Calculated properties

## C6H8CoO4 (C2/c)
r²SCAN+rVV10 results
vibrational free energy (50 K): 203 meV/atom
vibrational free energy (100 K): 202 meV/atom
vibrational free energy (200 K): 197 meV/atom
vibrational free energy (298 K): 188 meV/atom
vibrational free energy (600 K): 141 meV/atom
vibrational free energy (1000 K): 41 meV/atom

## lutetium manganite (P6_3cm)
BLYP results
bulk modulus: 151 GPa

## Cu2HgSiTe3S (Cm)
HSE06+SOC results
undoped conductivity over relaxation time (600 K): 0.0029 ×10¹⁸ per Ω m s
undoped conductivity over relaxation time (900 K): 0.056 ×10¹⁸ per Ω m s

## C7H18N2 (Cmc2_1)
r²SCAN+rVV10 results
mean electron effective mass: 1.30 m_e

## Mn2PtTe6 (P-31m)
r²SCAN+rVV10 results
field gradient Vzz (Mn): 1.16 ×10²¹ V/m²
field gradient's asymmetry (Mn): 0.00
quadrupole coupling size (Mn): 9.24 MHz
highest NQR line (Mn): 2.77 MHz
field gradient Vzz (Te): 19.2 ×10²¹ V/m²
field gradient's asymmetry (Te): 0.43

## Nb8Co (I4/mmm)
PBEsol+DMFT results
largest lasting moment of a d shell in the paramagnet: 0.235 μB
largest instantaneous moment of a d shell: 1.743 μB
mass enhancement of the quasiparticles: 1.159

## Cu2SnGeTe4 (I-42m)
DFT-PBEsol results
density: 5.778 g/cm³
mean distance to the nearest neighbour: 2.615 Å
lattice constant a: 6.153 Å
lattice constant c: 12.58 Å
mean distance from the Cu site to its 4 nearest neighbours: 2.534 Å

## RaPbS2 (P21/c)
DFT-HSE06 results
computed least direct gap: 2.49 eV

## Ca4Al2Sn5 (P2/m)
DFT-r2SCAN results
computed band gap: 0.00 eV

## LiScI4 (C2/m)
r²SCAN+rVV10 results
energy above hull: 11 meV/atom
cohesive energy: 3.34 eV/atom
density: 4.55 g/cm³
formation energy with spin-orbit coupling: -1.385 eV/atom

## YAlTeO6 (P-31c), Te-site vacancy (V_Te), Δμ at the growth limit of lowest defect ΔH_f
r²SCAN with HSE06 band edges results
formation energy with Fermi level in mid gap: 10.21 eV

## Ag2SnTe2Se (Cmc2_1), N incorporated on the Se sublattice (N_Se), Δμ at the growth limit of lowest defect ΔH_f
r²SCAN+rVV10 with HSE06 band edges results
formation energy with Fermi level at valence band top (charge 0): 2.98 eV
formation energy with Fermi level at valence band top (charge -1): 3.06 eV

## GaSb(110) (F-43m)/ZrSiO4(100) (I4_1/amd) heterointerface
r²SCAN+rVV10 with HSE06 band edges results
valence offset (film less substrate): 4.62 eV
conduction offset (film less substrate): -1.25 eV

## Ba3Pd3Sn (Cmcm)
DFT-r2SCAN results
permittivity at 633 nm (ε1): 0.83
permittivity at 633 nm (ε2): 11

## LiYF4(112)–Mg(0001) interface
r²SCAN+rVV10 results
spacing: 1.92 Å

## Ir3ZnGa2 (P4/mmm), (110) facet, 8.5 Å thick film
DFT-HSE06 results
computed band gap: 0.00 eV

## Fe14AlPb (Cmmm), at the lattice parameters of Fe14AlGe
DFT-r2SCAN results
net magnetic moment: 2.23 μB/atom

## gray As (R-3m), at 2 GPa
TM results
density of states within about 0.2 eV of the Fermi level: 0.067 states/eV per atom

## PbSn0.25Ti0.75O3/K0.5Ag0.5NbO3 on AgTaO3(001)
a dielectric-dependent hybrid+SOC results
remark: this method failed a lab check: barrier for electrons
electron barrier from the first layer into the second: -0.473 eV

## Ti2IrCu5 (C222)
DFT-PBEsol results
lowest optical phonon at the zone centre (negative if imaginary): 76.88 cm⁻¹
electron-phonon coupling constant λ: 0.165
electrons' mean free path at 300 K: 7.327 nm

## PdTlPb (Fmmm)
DFT-r2SCAN results
volume: 23.1 Å³/atom

## ScAl3(110) (Pm-3m)/YScO3(001) (Pnma)
r²SCAN+rVV10 results
shortest distance across: 1.96 Å
interface dipole: -0.00473 eV

## LiAc4PtO8 (Cmmm)
DFT-HSE06 results
computed band gap: 1.61 eV

## TlCuTiTe3 (P2_1/m)
r²SCAN+rVV10 results
hole mass (along b): 0.23 m_e
hole mass (at 7° from the normal to the ab plane): 1.1 m_e
hole mass (at 7° from a): 2.9 m_e